DFT results

Ga2SiTe (I-42d) by DFT (PBEsol) → elastic constant C13 40.25 GPa, elastic constant C33 88.97 GPa, elastic constant C44 40.55 GPa, Poisson's ratio (Hill average) 0.258, longitudinal speed of sound in a polycrystal 4.540 km/s, transverse speed of sound in a polycrystal 2.594 km/s
CuAu-type copper gallium sulfide by WC → elastic constant C13 73.80 GPa, elastic constant C33 118.2 GPa, elastic constant C44 48.34 GPa, Poisson's ratio (Hill average) 0.324, longitudinal speed of sound in a polycrystal 5.539 km/s, transverse speed of sound in a polycrystal 2.828 km/s
LaSH (P-6m2) by DFT (PBEsol) → elastic constant C13 36.61 GPa, elastic constant C33 168.3 GPa, elastic constant C44 47.57 GPa, Poisson's ratio (Hill average) 0.239, longitudinal speed of sound in a polycrystal 5.427 km/s, transverse speed of sound in a polycrystal 3.176 km/s
Zn3Al2O6 (R3m) by DFT (r2SCAN) → elastic constant C13 119.2 GPa, elastic constant C33 343.0 GPa, elastic constant C44 50.86 GPa, Poisson's ratio (Hill average) 0.359, longitudinal speed of sound in a polycrystal 7.239 km/s, transverse speed of sound in a polycrystal 3.398 km/s